First-principles data

| Compound | Symmetry | Functional | Result |
|---|---|---|---|
| monoclinic Sn6S3Se2Te | P2/m, No. 10 | PET-OMat-S (machine-learned potential) | volume of the unit cell (12 atoms) 327.1 Å³; volume per atom 27.26 Å³ |
| LiAg3ZrSe4 | P-43m | HSE06 hybrid DFT | volume of the unit cell 241.5 Å³; number of atoms in the cell 9 |
| rock-salt calcium polonide | - | r2SCAN+rVV10 | volume of the unit cell (8 atoms) 274.9 Å³; volume per atom 34.36 Å³ |
| cubic calcium hexafluorosilicate | Fm-3m, No. 225 | HSE06 hybrid DFT | volume of the unit cell (32 atoms) 492.9 Å³ |
| monoclinic Al2SeSCl2 | Cm, No. 8 | r2SCAN+rVV10 | volume of the unit cell (12 atoms) 298.7 Å³ |
| tetragonal ordered Mg0.5Cd0.5S | P-4m2, No. 115 | HSEsol | volume of the unit cell (4 atoms) 93.64 Å³ |
| trigonal CdZn5S4Se2 | P3m1, No. 156 | r2SCAN+D4 | volume of the unit cell 254.8 Å³; number of formula units Z 1 |
| orthorhombic Ca2Ag4In3 | Cmce, No. 64 | r2SCAN meta-GGA | volume of the unit cell 826.2 Å³; number of formula units Z 4; volume per atom 22.95 Å³ |